Calculated properties

When HfSi$_5$C$_6$ (R3) is calculated with PET-OMAD-S (machine-learned potential), the volume of the conventional unit cell (hexagonal axes, 36 atoms) is 401.2 Å³ and the volume per atom is 11.14 Å³.

We ran LDA on CrTi$_2$Si$_2$ (P4/mbm) and found that its unit cell volume (Z = 2) is 134.9 Å³.